Calculated properties

Within r2SCAN+rVV10 with HSE06 band edges, C on Sb's site in GaAl3Sb4 (P-43m) (in the growth that favours it most) is found to have a formation energy with Fermi level at valence band top (charge 0) of 2.32 eV and a formation energy with Fermi level at valence band top (charge -1) of 2.37 eV.
trigonal Mo2TeSeS2 (P3m1) (temp. 300 K) was studied in r2SCAN+rVV10 (remark: metallic, and in good metals electrons carry most of the heat; the lattice part leaves out scattering by electrons, so may be too high), where its lattice thermal conductivity equals 35 W/(m K), its isotopically pure lattice thermal conductivity equals 40 W/(m K), its lattice thermal conductivity in 100 nm grains equals 16 W/(m K), its lattice thermal diffusivity equals 19 mm²/s, its isochoric heat capacity equals 1.81 MJ/(m³ K) and its heat capacity weighted anharmonic linewidth percent of frequency equals 0.32.
Within MACE-MPA-0 (machine-learned potential), Mg$_{2}$NiAg (Fm$\bar{3}$m, no. 225) is found to have a longitudinal speed of sound in a polycrystal of 4.231 km/s, a transverse speed of sound in a polycrystal of 1.991 km/s and an elastic Debye temperature of 262.7 K.
Within r²SCAN, Ag2UV2Se6 (C2/m) is found to have a nearest neighbours (V–Se) of 2.54 Å, a nearest neighbours (Ag–Se) of 2.59 Å and a nearest neighbours (U–Se) of 2.78 Å.
Ca$_{3}$InN$_{3}$(001) (Cmcm, no. 63) (Ca$_{3}$InN$_{3}$-terminated, with Ca$_{3}$InN$_{3}$ beneath) was studied in r²SCAN, where its tensile surface stress averaged over directions equals 1.6 N/m.
Within B1WC, Mg$_{6}$Te$_{5}$Se (C2/m, no. 12) is found to have a calculated band gap of 1.35 eV.
Within r2SCAN+SOC, ZrFeCo (Imma, no. 74) is found to have a spin magnetisation of 0.75 T.
LiSiBO$_{4}$ (I$\bar{4}$, no. 82) was studied in r²SCAN, where its hole mass (in the ab plane) equals 3.0 m_e and its hole mass (along c) equals 3.1 m_e.
P4mm BaTiO3(100) on Pm-3m CsHgF3(100) was studied in r2SCAN+rVV10, where its work of separation equals 1.41 J/m², its shortest distance across equals 1.90 Å and its interface dipole equals 0.252 eV.
Within r2SCAN+U, Ni$_{2}$CoNpO$_{8}$ (Cmmm, no. 65) is found to have a volume of 10.5 Å³/atom.
YMgPd4Ga2 (R-3m) was studied in r²SCAN, where its colour CIELAB (L*) equals 80, its colour CIELAB (a*) equals 8, its colour CIELAB (b*) equals 21 and its colour CIELAB (C*) equals 22.
BaPt$_{4}$As$_{6}$ (C2/c, no. 15) was studied in r²SCAN, where its mean phonon frequency (Ba) equals 93 cm-1, its mean phonon frequency (Pt) equals 125 cm-1 and its mean phonon frequency (As) equals 208 cm-1.
Within r²SCAN, YSc$_{2}$MgPt$_{2}$ (P$\bar{3}$m1, no. 164) is found to have a bulk modulus of 88 GPa.
Within r²SCAN, Mg$_{4}$Si (P4/nmm, no. 129) is found to have a volume of 21.9 Å³/atom.
Within HSE06, NH$_{4}$PH$_{2}$S$_{2}$ (Cmme, no. 67) is found to have a calculated least direct gap of 4.19 eV and a calculated band gap with spin-orbit coupling of 4.13 eV.
Electrons in Ca2Bi2O2S3 (C2/m) was studied in HSE06+SOC, where its highest power factor over relaxation time (300 K) equals 19 ×10¹⁰ W/(m K² s), its highest power factor over relaxation time (600 K) equals 30 ×10¹⁰ W/(m K² s) and its highest power factor over relaxation time (900 K) equals 38 ×10¹⁰ W/(m K² s).
ScCuSi$_{3}$ (P2/m, no. 10) was studied in r²SCAN, where its formation energy equals -0.34 eV/atom.
Within r²SCAN, La$_{2}$NiAu$_{3}$Al$_{4}$ (P$\bar{4}$m2, no. 115) is found to have a mean Bader charge (La) of 1.59 e, a mean Bader charge (Ni) of -1.19 e, a mean Bader charge (Au) of -2.68 e and a mean Bader charge (Al) of 1.51 e.
Sc$_{2}$Ti$_{3}$Zn$_{2}$ (R3m, no. 160) was studied in r²SCAN, where its magnetisation equals 0.016 T and its spin polarisation at Fermi level equals 1 %.
AgAl5Te8 (P-42m) was studied in HSE06, where its calculated least direct gap equals 1.70 eV.
Within PET-OMat-S (machine-learned potential), zinc-blende BeS (-1.5% biaxial strain in the (111) plane) is found to have an energy relative to the unstrained cell of 4.683 meV/atom and a mean in-plane stress, positive in tension of -3.546 GPa.
Cs4NpBr7 (C2/m) was studied in r2SCAN+rVV10, where its energy above hull equals 66 meV/atom, its cohesive energy equals 3.52 eV/atom, its density equals 4.23 g/cm³ and its formation energy with spin-orbit coupling equals -1.963 eV/atom.
IrSnS (P21/c) was studied in AM05 (remark: doubtful: it includes the strain energy of another functional's geometry), where its formation energy equals -0.45 eV/atom.
Within HSE06+SOC, Cu$_{2}$MgSe$_{2}$ (R$\bar{3}$m, no. 166) is found to have a undoped carriers of each sign (900 K) of 9.7e+15 per cm³.
Within r2SCAN+rVV10, I4/mcm Hf2Si(001) on Pm-3m SrTl(100) is found to have a work of separation of 2.61 J/m², a shortest distance across of 2.97 Å and a contact potential of 0.531 eV.
SrCa$_{3}$U$_{2}$N$_{6}$ (C2/m, no. 12) was studied in r²SCAN, where its electron density of states mass equals 0.98 m_e, its effective density of conduction states at 300 K equals 2.4e+19 per cm³, its distance to the next conduction band of its spin equals 0.24 eV, its hole density of states mass equals 22 m_e, its effective density of valence states at 300 K equals 2.6e+21 per cm³ and its distance to the next valence band of its spin equals 0.11 eV.
Within r²SCAN, HfBeGe(20$\bar{2}$3) (P6$_{3}$/mmc, no. 194) is found to have a surface energy of 1.89 J/m2.
AgHg$_{2}$AlTe$_{4}$ (I$\bar{4}$2m, no. 121) was studied in PET-OMat-S+D3(BJ) (machine-learned potential), where its lowest optical phonon at the zone centre (negative if imaginary) equals 20.74 cm⁻¹, its mean lattice thermal conductivity at 300 K equals 0.646 W/(m K), its lattice thermal conductivity across the c axis at 300 K equals 0.700 W/(m K), its lattice thermal conductivity along the c axis at 300 K equals 0.539 W/(m K) and its mean lattice thermal conductivity at 300 K with a single isotope of each element equals 0.647 W/(m K).
AgRhS$_{2}$ (R$\bar{3}$m, no. 166) was studied in HSE06+SOC, where its undoped carriers of each sign (900 K) equals 1.3e+16 per cm³.
LaAuSn (F$\bar{4}$3m, no. 216) (at 600 K) was studied in r²SCAN, where its median free path (heat carriers) equals 28 nm, its median speed (heat carriers) equals 1.8 km/s and its median lifetime (heat carriers) equals 10 ps.
Within r2SCAN+rVV10, C$_{15}$H$_{9}$BrCrO$_{3}$ (P$\bar{1}$, no. 2) is found to have an energy above hull of 320 meV/atom, a cohesive energy of 5.35 eV/atom and a density of 1.89 g/cm³.
GdSi on Ge(001) was studied in r²SCAN, where its interface energy equals -0.135 J/m².